Compound, Space group, Case, Method, Remark, Result
Ti₃Mo₂Pt, Cmmm, -, r2SCAN, -, reflectivity (450 nm) 54 %; reflectivity (550 nm) 57 %; reflectivity (633 nm) 61 %; reflectivity (650 nm) 61 %
PrGaTeO₆, P3̄1c, -, r2SCAN shifted to the HSE06 gap, -, long-wavelength index of refraction 1.86; high-frequency dielectric constant ε∞ 3.46; RI at 589 nm 1.89; birefringence in the long-wavelength limit 0.011; 589 nm birefringence 0.011; constringence 48
ScPb₂TaO₆, Amm2, -, MS1, -, CBM effective mass 0.36 m_0
Ca₃TcO₆, R3̄, -, r2SCAN, -, electron effective mass for density of states calculations 3.0 m_0; effective DOS Nc (T = 300 K) 1.3e+20 cm⁻³; energy offset of the next same-spin conduction band 0.01 eV; E_CBM(opposite spin) − E_CBM 0.40 eV; mh 6.5 m_0; density of states effective mass of holes 5.5 m_0
Rb₃La₃ZrSe₈, R3̄m, -, r2SCAN+rVV10 shifted to the HSE06 gap, -, ordinary refractive index at 589 nm 2.60; c-axis refractive index at 589 nm 2.33
CaAu₂Al₃, C2/m, -, r2SCAN, -, imaginary dielectric function ε2 (interband only) at 0.5 eV 91; imaginary dielectric function ε2 (interband only) at 0.75 eV 68; imaginary dielectric function ε2 (interband only) at 1 eV 46; imaginary dielectric function ε2 (interband only) at 1.25 eV 27; imaginary dielectric function ε2 (interband only) at 1.5 eV 19; imaginary dielectric function ε2 (interband only) at 2 eV 14
amorphous Si₂₂.₂Na₁₅.₆K₆.₇O₅₅.₆, -, -, r2SCAN+rVV10, a learned potential made the glass; the cells have voids; this method failed its lab check; its conductivities tend to be low, Allen–Feldman κ at 600 K 0.751 W/(m·K)
KNF₅, C2/m, -, r2SCAN+rVV10, -, N NQCC (absolute value) 6.58 MHz; highest N NQR frequency 4.97 MHz
WCoB, Pnma, electrons, HSE06 + spin-orbit coupling, -, "S (600 K, doping 1e+18 cm⁻³) -10 μV/K; S (600 K, doping 1e+19 cm⁻³) -10 μV/K; S (600 K, doping 1e+20 cm⁻³) -11 μV/K; S (600 K, doping 1e+21 cm⁻³) -15 μV/K"
Sr(NH2)2, I41/amd, electrons, HSE06 + spin-orbit coupling, -, "S (900 K, doping 1e+18 cm⁻³) -541 μV/K; S (900 K, doping 1e+19 cm⁻³) -344 μV/K; S (900 K, doping 1e+20 cm⁻³) -162 μV/K"
Sc2Ir5ZnB2, P4/mbm, -, r2SCAN, -, ρλ product along the least favorable axis 28.5 ×10⁻¹⁶ Ω m²
Y₅TiAs₆, C2/m, -, r2SCAN, -, centre of gravity of the occupied As 4p states with respect to the Fermi energy -2.85 eV